Computed values

GeNi4Si3 in Pm by GGA-PBE -> conventional cell volume 101.5 Å³, number of formula units Z 1
wurtzite InN in P63mc by TPSS -> volume of the conventional unit cell 63.98 Å³, number of formula units Z 2
As5Cd4P3 in P1 by SevenNet-l3i5 (machine-learned potential) -> conventional cell volume 327.0 Å³, number of formula units Z 1
Ti4MoCo in Cmmm by r2SCAN meta-GGA -> volume of the unit cell 187.4 Å³, number of formula units Z 2, volume per atom 15.62 Å³
As2Cd2GeP2Si in P1 by GGA-PBEsol -> unit-cell volume 183.4 Å³, number of atoms in the cell 8
Ag5TeO6 in C2/m by r2SCAN meta-GGA -> conventional cell volume 325.2 Å³, number of atoms in the cell 24, volume per atom 13.55 Å³
Ba2InSe5Y in Cmc21 by GGA-PBE -> unit cell volume 1107 Å³, number of atoms in the cell 36
SnGeBi4S8 in C2/m by rVV10 -> unit cell volume 724.7 Å³, number of atoms in the cell 28
hexagonal B2V by GGA-PBE -> volume of the conventional unit cell (Z = 1) 23.55 Å³
KNaO7Tl2V2 in P3 by r2SCAN meta-GGA -> conventional cell volume 216.1 Å³, number of formula units Z 1
CdMg4O5 in I-4 by GGA-PBEsol -> unit cell volume 253.2 Å³, number of formula units Z 2, volume per atom 12.66 Å³
C3Nb4Ta2 in Cm by MACE-MPA-0 (machine-learned potential) -> volume of the conventional unit cell 251.4 Å³, number of atoms in the cell 18